Computed values

The 193Ir Mössbauer spectrum of Nb5Ir (Cmmm) was studied in r2SCAN, where its isomer shift at Ir nuclei with respect to a metallic Ir absorber equals 1.49 mm/s.
Within r2SCAN, the 193Ir Mössbauer parameters of PtIrHfSc (F-43m, No. 216) is found to have an isomer shift at Ir nuclei with respect to a metallic Ir absorber of 1.78 mm/s and a Mössbauer quadrupole splitting of iridium of 0.00 mm/s.